With r2SCAN+rVV10, we obtain for Pb2TeSe4S2 (C2) a volume of the conventional unit cell of 474.4 Å³, a number of atoms in the cell of 18 and a volume per atom of 26.35 Å³.

With HSE06, we obtain for Dy1 K5 O4 (Pmmn) a conventional cell volume of 445.6 Å³ and a number of formula units Z of 2.

With r²SCAN, we obtain for Ge1 I1 O6 Sc1 (P312) a conventional cell volume (9 atoms) of 117.5 Å³.

Calculations on Cs1 I8 In2 Rb1 (R-3) with r2SCAN+rVV10 yield a unit cell volume (hexagonal axes) of 1719 Å³ and a number of formula units Z of 3.

Calculations on Cl6 Cs1 Rb1 Sr2 (Amm2) with PET-MAD-S 1.6 (machine-learned potential) yield a unit-cell volume of 668.5 Å³, a number of formula units Z of 2 and a volume per atom of 33.43 Å³.

Calculations on PuO2(OH)2·4H2O (P1) with r2SCAN+rVV10 yield a unit-cell volume (Z = 2) of 367.1 Å³.

With r²SCAN, we obtain for 6H-BaRuO3 (P63/mmc) a cell volume of 403.5 Å³ and a number of atoms in the cell of 30.

With HSE03, we obtain for In2 Ti2 Zn1 Zr1 (I4/mmm) a cell volume (24 atoms) of 451.4 Å³.

With Stillinger-Weber (force field), we obtain for S2 Se1 Te1 Zn4 (C2) a volume of the unit cell of 364.9 Å³, a number of formula units Z of 2 and a volume per atom of 22.81 Å³.

With rVV10, we obtain for Ga1 In1 Se3 (P21/m) a unit-cell volume of 282.6 Å³ and a number of atoms in the cell of 10.

Calculations on Fe2 O6 Sr3 Zn1 (P4/mmm) with r2SCAN+rVV10 yield a volume of the conventional unit cell of 162.2 Å³ and a number of atoms in the cell of 12.

Calculations on Nb8 S1 Se3 (I4mm) with GFN1-xTB (tight binding) (remark: doubtful: it relaxed to a cell whose proportions differ from the given one's by over 8%) yield a volume of the conventional unit cell (24 atoms) of 415.0 Å³ and a volume per atom of 17.29 Å³.

Calculations on Mn1 Mo2 O8 Rb1 (C2/m) with PBE+U yield a unit cell volume (24 atoms) of 450.7 Å³ and a volume per atom of 18.78 Å³.

With HSE06, we obtain for ScZn3GaO6 (R3m) a unit-cell volume (hexagonal axes, 33 atoms) of 380.8 Å³.

Calculations on O5 Ra1 V2 (Pmmn) with r2SCAN+U yield a cell volume of 241.4 Å³, a number of formula units Z of 2 and a volume per atom of 15.09 Å³.

Calculations on O4 Pt1 Sr3 (I4/mmm) with MACE-MPA-0 (machine-learned potential) yield a unit cell volume (16 atoms) of 261.3 Å³ and a volume per atom of 16.33 Å³.